r2SCAN+SOC gives mobile electrons in tritin octafluoride (P21/c) an absolute Seebeck coefficient S(T = 300 K) at doping level N = 1e+18 cm⁻³ of -538 μV K⁻¹, an absolute Seebeck coefficient S(T = 300 K) at doping level N = 1e+19 cm⁻³ of -342 μV K⁻¹, an absolute Seebeck coefficient S(T = 300 K) at doping level N = 1e+20 cm⁻³ of -172 μV K⁻¹ and an absolute Seebeck coefficient S(T = 300 K) at doping level N = 1e+21 cm⁻³ of -66 μV K⁻¹. r2SCAN+SOC gives hole-type charge carriers in strontium thiogallate (Cccm) an absolute Seebeck coefficient S(T = 300 K) at doping level N = 1e+18 cm⁻³ of 633 μV K⁻¹, an absolute Seebeck coefficient S(T = 300 K) at doping level N = 1e+19 cm⁻³ of 435 μV K⁻¹, an absolute Seebeck coefficient S(T = 300 K) at doping level N = 1e+20 cm⁻³ of 242 μV K⁻¹ and an absolute Seebeck coefficient S(T = 300 K) at doping level N = 1e+21 cm⁻³ of 74 μV K⁻¹. HSE06+SOC predicts that hole-type charge carriers in Ba3 C3 N3 Rh1 (P63/m) has an absolute Seebeck coefficient S(T = 300 K) at doping level N = 1e+18 cm⁻³ of 684 μV K⁻¹, an absolute Seebeck coefficient S(T = 300 K) at doping level N = 1e+19 cm⁻³ of 486 μV K⁻¹, an absolute Seebeck coefficient S(T = 300 K) at doping level N = 1e+20 cm⁻³ of 288 μV K⁻¹ and an absolute Seebeck coefficient S(T = 300 K) at doping level N = 1e+21 cm⁻³ of 91 μV K⁻¹. r2SCAN+SOC gives holes in Ba2SiSe4 (P21/m) an absolute Seebeck coefficient S(T = 300 K) at doping level N = 1e+18 cm⁻³ of 544 μV K⁻¹, an absolute Seebeck coefficient S(T = 300 K) at doping level N = 1e+19 cm⁻³ of 348 μV K⁻¹, an absolute Seebeck coefficient S(T = 300 K) at doping level N = 1e+20 cm⁻³ of 170 μV K⁻¹ and an absolute Seebeck coefficient S(T = 300 K) at doping level N = 1e+21 cm⁻³ of 40 μV K⁻¹. r2SCAN+SOC gives mobile electrons in Ba2 Ga2 O7 Si1 (P21) an absolute Seebeck coefficient S(T = 300 K) at doping level N = 1e+18 cm⁻³ of -381 μV K⁻¹, an absolute Seebeck coefficient S(T = 300 K) at doping level N = 1e+19 cm⁻³ of -192 μV K⁻¹ and an absolute Seebeck coefficient S(T = 300 K) at doping level N = 1e+20 cm⁻³ of -58 μV K⁻¹. HSE06+SOC gives mobile electrons in barium silver bismuth telluride BaAgBiTe3 (P21/m) an absolute Seebeck coefficient S(T = 300 K) at doping level N = 1e+18 cm⁻³ of -426 μV K⁻¹, an absolute Seebeck coefficient S(T = 300 K) at doping level N = 1e+19 cm⁻³ of -232 μV K⁻¹ and an absolute Seebeck coefficient S(T = 300 K) at doping level N = 1e+20 cm⁻³ of -62 μV K⁻¹. HSE06+SOC gives hole-type charge carriers in silver bismuth zinc oxide AgBiZnO4 (Imma) an absolute Seebeck coefficient S(T = 300 K) at doping level N = 1e+18 cm⁻³ of 722 μV K⁻¹, an absolute Seebeck coefficient S(T = 300 K) at doping level N = 1e+19 cm⁻³ of 566 μV K⁻¹, an absolute Seebeck coefficient S(T = 300 K) at doping level N = 1e+20 cm⁻³ of 369 μV K⁻¹ and an absolute Seebeck coefficient S(T = 300 K) at doping level N = 1e+21 cm⁻³ of 176 μV K⁻¹. r2SCAN+SOC gives mobile electrons in rhodium bismuth sulfide Rh3Bi2S2 (C2/m) (remark: The undoped crystal's own electrons and holes change the coefficient by 10 μV/K or more up to 10²¹ per cm³ at 300 K, up to 10²¹ at 600 K and up to 10²¹ at 900 K, and the second set's often at heavier doping and lower temperature too. Those values, of which some even have their sign reversed, hang on the overlap, and on giving electrons and holes the same relaxation time. r2SCAN can close a real gap) an absolute Seebeck coefficient S(T = 300 K) at doping level N = 1e+18 cm⁻³ of 5 μV K⁻¹, an absolute Seebeck coefficient S(T = 300 K) at doping level N = 1e+19 cm⁻³ of 5 μV K⁻¹, an absolute Seebeck coefficient S(T = 300 K) at doping level N = 1e+20 cm⁻³ of 5 μV K⁻¹ and an absolute Seebeck coefficient S(T = 300 K) at doping level N = 1e+21 cm⁻³ of 6 μV K⁻¹. r2SCAN+SOC gives hole-type charge carriers in H7 Na5 O18 Se4 (P-1) (remark: The holes are so heavy that they may hop rather than move in bands, which the calculation assumes) an absolute Seebeck coefficient S(T = 300 K) at doping level N = 1e+18 cm⁻³ of 782 μV K⁻¹, an absolute Seebeck coefficient S(T = 300 K) at doping level N = 1e+19 cm⁻³ of 583 μV K⁻¹, an absolute Seebeck coefficient S(T = 300 K) at doping level N = 1e+20 cm⁻³ of 384 μV K⁻¹ and an absolute Seebeck coefficient S(T = 300 K) at doping level N = 1e+21 cm⁻³ of 182 μV K⁻¹. r2SCAN+SOC gives electrons in GeS (P21/m) (remark: The undoped crystal's own electrons and holes change the coefficient by 10 μV/K or more up to 10¹⁹ per cm³ at 600 K and up to 10¹⁹ at 900 K, and the second set's often at heavier doping and lower temperature too. Those values hang on the gap, and on giving electrons and holes the same relaxation time. r2SCAN usually makes a gap too narrow. HSE06 gives these bands a gap of 0.47 eV) an absolute Seebeck coefficient S(T = 300 K) at doping level N = 1e+18 cm⁻³ of -326 μV K⁻¹, an absolute Seebeck coefficient S(T = 300 K) at doping level N = 1e+19 cm⁻³ of -149 μV K⁻¹ and an absolute Seebeck coefficient S(T = 300 K) at doping level N = 1e+20 cm⁻³ of -43 μV K⁻¹. HSE06+SOC predicts that mobile electrons in barium calcium indium oxide BaCa2In6O12 (P-6) has an absolute Seebeck coefficient S(T = 300 K) at doping level N = 1e+18 cm⁻³ of -328 μV K⁻¹, an absolute Seebeck coefficient S(T = 300 K) at doping level N = 1e+19 cm⁻³ of -148 μV K⁻¹ and an absolute Seebeck coefficient S(T = 300 K) at doping level N = 1e+20 cm⁻³ of -40 μV K⁻¹. HSE06+SOC predicts that holes in W2MoS6 (P3m1) has an absolute Seebeck coefficient S(T = 300 K) at doping level N = 1e+18 cm⁻³ of 456 μV K⁻¹, an absolute Seebeck coefficient S(T = 300 K) at doping level N = 1e+19 cm⁻³ of 261 μV K⁻¹, an absolute Seebeck coefficient S(T = 300 K) at doping level N = 1e+20 cm⁻³ of 89 μV K⁻¹ and an absolute Seebeck coefficient S(T = 300 K) at doping level N = 1e+21 cm⁻³ of 33 μV K⁻¹.